Simulation summary

HSE06 run on C8H14ClGaN6S2 [P-1], Va_H, 2i site at (0.22, 0.23, 0.76) finished: (0/-1) defect level above the top of the valence band = 1.93 eV, (0/-1) defect level below the bottom of the conduction band = 0.34 eV
r2SCAN+rVV10 with HSE06 band edges run on Ba1 Pd1 S2 [Cmcm], S_i finished: (+2/0) defect level above the top of the valence band = 0.04 eV, (+2/0) defect level below the bottom of the conduction band = 1.16 eV
r2SCAN with HSE06 band edges run on Ba2 In1 Nb1 O6 [Fm-3m], Va_Nb (remark: further charges may be stable) finished: (-1/-5) defect level above the top of the valence band = 2.10 eV, (-1/-5) defect level below the bottom of the conduction band = 3.02 eV
HSE06 run on defect chalcopyrite ZnAl2Te4, In_Zn (remark: further charges may be stable) finished: (+1/-1) defect level above the top of the valence band = 1.86 eV, (+1/-1) defect level below the bottom of the conduction band = 0.59 eV
HSE06 run on chalcopyrite Ga2AsP, Va_P (remark: further charges may be stable) finished: (+3/+1) defect level above the top of the valence band = 0.07 eV, (+3/+1) defect level below the bottom of the conduction band = 1.98 eV, (+1/-1) defect level above the top of the valence band = 0.91 eV, (+1/-1) defect level below the bottom of the conduction band = 1.14 eV, (-1/-3) defect level above the top of the valence band = 1.93 eV, (-1/-3) defect level below the bottom of the conduction band = 0.13 eV
HSE06 run on Ba2 O3 Zn1 [C2/c], H_i finished: (+1/-1) defect level above the top of the valence band = 2.92 eV, (+1/-1) defect level below the bottom of the conduction band = 1.48 eV
r2SCAN run on Al1 N1, Ti_Al–C_N finished: (+1/0) defect level above the top of the valence band = 0.24 eV, (0/-1) defect level above the top of the valence band = 4.34 eV
HSE06 run on Mg2 N3 Ta1 [C2/m], Va_Mg, 2d position, fractional coordinates 0, 0.5, 0.5 finished: (+4/-2) defect level above the top of the valence band = 0.51 eV, (+4/-2) defect level below the bottom of the conduction band = 1.62 eV
r2SCAN run on 4H-SiC, Cl_C–B_Si finished: (+2/+1) defect level above the top of the valence band = 1.77 eV, (+1/0) defect level above the top of the valence band = 2.15 eV, (0/-1) defect level above the top of the valence band = 2.56 eV
DD-RSH-CAM run on LuTaO4 [I41/a], O vacancy finished: (+2/+1) defect level above the top of the valence band = 4.29 eV, (+2/+1) defect level below the bottom of the conduction band = 2.95 eV, (+1/0) defect level above the top of the valence band = 4.92 eV, (+1/0) defect level below the bottom of the conduction band = 2.31 eV
r2SCAN with HSE06 band edges run on Mg2ZnO3 [Cmc21], Mg vacancy finished: (-1/-2) defect level above the top of the valence band = 2.72 eV, (-1/-2) defect level below the bottom of the conduction band = 1.57 eV
r2SCAN with HSE06 band edges run on bixbyite Sc2O3, Va_O finished: (-1/-2) defect level above the top of the valence band = 5.55 eV, (-1/-2) defect level below the bottom of the conduction band = 0.14 eV
r2SCAN+rVV10 with HSE06 band edges run on In1 P1, W_In finished: (+2/+1) defect level above the top of the valence band = 0.02 eV, (+2/+1) defect level below the bottom of the conduction band = 1.39 eV, (+1/0) defect level above the top of the valence band = 1.14 eV, (+1/0) defect level below the bottom of the conduction band = 0.28 eV
HSE06 run on Cd2 Se1 Te1 [I-42d], vanadium dopant on a Cd site finished: (+1/0) defect level above the top of the valence band = 0.88 eV, (+1/0) defect level below the bottom of the conduction band = 0.59 eV
r2SCAN with HSE06 band edges run on Bi1 O4 Y1 [P2/c], Y_i finished: (+3/+1) defect level above the top of the valence band = 1.96 eV, (+3/+1) defect level below the bottom of the conduction band = 0.20 eV
r2SCAN+rVV10 with HSE06 band edges run on Ag2 Se2 Sn1 Te1 [Cmc2_1], vanadium dopant on a Sn site finished: (0/-1) defect level above the top of the valence band = 0.69 eV, (0/-1) defect level below the bottom of the conduction band = 0.06 eV
HSE06 run on alpha-ZnP2O6 [C2/c], Li on Zn's site (remark: further charges may be stable) finished: (0/-1) defect level above the top of the valence band = 0.79 eV, (0/-1) defect level below the bottom of the conduction band = 6.29 eV
r2SCAN+rVV10 with HSE06 band edges run on In2Te2Se [Cc], N on Te's site, site 4a at 0.15 0.28 0.9 (remark: further charges may be stable) finished: (0/-1) defect level above the top of the valence band = 0.23 eV, (0/-1) defect level below the bottom of the conduction band = 1.45 eV
HSE06 run on non-crystalline strontium-titanium-oxygen (20 at.% Sr, 20 at.% Ti and 60 at.% O), W_Ti, mean of the individual site values (remark: this method failed its lab check; a learned potential made the glass) finished: (+2/+1) defect level above the top of the valence band = 3.27 eV, (+2/+1) defect level below the bottom of the conduction band = 1.53 eV, (+1/0) defect level above the top of the valence band = 3.77 eV, (+1/0) defect level below the bottom of the conduction band = 1.03 eV, (0/-1) defect level above the top of the valence band = 4.13 eV, (0/-1) defect level below the bottom of the conduction band = 0.68 eV
HSE06 run on Ga2S3 [Imm2], F on S's site, site 2a at 0 0 0.24 finished: (+1/-1) defect level above the top of the valence band = 1.67 eV, (+1/-1) defect level below the bottom of the conduction band = 0.92 eV, (-1/-3) defect level above the top of the valence band = 2.56 eV, (-1/-3) defect level below the bottom of the conduction band = 0.02 eV
r2SCAN with HSE06 band edges run on Ag2 O11 Ta4 [R-3c], Ta_Ag (remark: further charges may be stable) finished: (+4/+3) defect level above the top of the valence band = 3.43 eV, (+4/+3) defect level below the bottom of the conduction band = 0.70 eV
DD-RSH-CAM run on Sb1 Sc1 Te3 [Pnma], Sn_Sb finished: (0/-1) defect level above the top of the valence band = 0.01 eV, (0/-1) defect level below the bottom of the conduction band = 1.15 eV
r2SCAN+rVV10 with HSE06 band edges run on Br1 O1 Pr1 [P4/nmm], Pr_i (remark: 4f levels left out) finished: (0/-1) defect level above the top of the valence band = 4.76 eV, (0/-1) defect level below the bottom of the conduction band = 0.77 eV, (-1/-2) defect level above the top of the valence band = 5.34 eV, (-1/-2) defect level below the bottom of the conduction band = 0.19 eV
HSE06 run on CsOH [Pnma], S on O's site finished: (+2/0) defect level above the top of the valence band = 1.48 eV, (+2/0) defect level below the bottom of the conduction band = 3.95 eV
r2SCAN with HSE06 band edges run on HgZnS2 [P-4m2], Hg vacancy (remark: further charges may be stable) finished: (+2/0) defect level above the top of the valence band = 0.44 eV, (+2/0) defect level below the bottom of the conduction band = 1.10 eV, (0/-2) defect level above the top of the valence band = 0.59 eV, (0/-2) defect level below the bottom of the conduction band = 0.94 eV
r2SCAN run on c-In2O3, O_i–Ga_In (remark: Ga_In–O_i(-2) is lower with its parts further apart; at or just beyond a band edge in HSE06) finished: (0/-2) defect level above the top of the valence band = 2.00 eV
HSE06 run on M'-YTaO4 [P2/c], interstitial Ta finished: (+5/+4) defect level above the top of the valence band = 2.63 eV, (+5/+4) defect level below the bottom of the conduction band = 3.05 eV, (+4/+3) defect level above the top of the valence band = 3.04 eV, (+4/+3) defect level below the bottom of the conduction band = 2.63 eV, (+3/+2) defect level above the top of the valence band = 3.22 eV, (+3/+2) defect level below the bottom of the conduction band = 2.45 eV
r2SCAN with HSE06 band edges run on Mg1 N2 Zr1 [I4_1/amd], S_N finished: (+1/0) defect level above the top of the valence band = 1.59 eV, (+1/0) defect level below the bottom of the conduction band = 0.00 eV
HSE06 run on non-crystalline indium-gallium-zinc-oxygen (14.3 at.% In, 14.3 at.% Ga, 14.3 at.% Zn and 57.1 at.% O), Os_In, mean of the individual site values (remark: this method failed its lab check; a learned potential made the glass; often metastable) finished: (+1/0) defect level above the top of the valence band = 3.13 eV, (+1/0) defect level below the bottom of the conduction band = -0.40 eV, (0/-1) defect level above the top of the valence band = 3.77 eV, (0/-1) defect level below the bottom of the conduction band = -1.05 eV, (+1/-1) defect level above the top of the valence band = 3.45 eV, (+1/-1) defect level below the bottom of the conduction band = -0.73 eV
r2SCAN with HSE06 band edges run on Y3IrO6 [R-3], Mg on Y's site (remark: further charges may be stable) finished: (0/-1) defect level above the top of the valence band = 0.96 eV, (0/-1) defect level below the bottom of the conduction band = 2.89 eV
HSE06 run on β-Si3N4 [P6_3/m], Au_Si finished: (+1/0) defect level above the top of the valence band = 0.38 eV, (+1/0) defect level below the bottom of the conduction band = 5.39 eV, (0/-1) defect level above the top of the valence band = 1.30 eV, (0/-1) defect level below the bottom of the conduction band = 4.47 eV, (-1/-2) defect level above the top of the valence band = 2.40 eV, (-1/-2) defect level below the bottom of the conduction band = 3.37 eV
r2SCAN with HSE06 band edges run on Bi2 Dy1 I1 O4 [P4/mmm], Va_Bi (remark: further charges may be stable; 4f levels left out) finished: (+1/-2) defect level above the top of the valence band = 0.50 eV, (+1/-2) defect level below the bottom of the conduction band = 1.67 eV, (-2/-3) defect level above the top of the valence band = 0.52 eV, (-2/-3) defect level below the bottom of the conduction band = 1.65 eV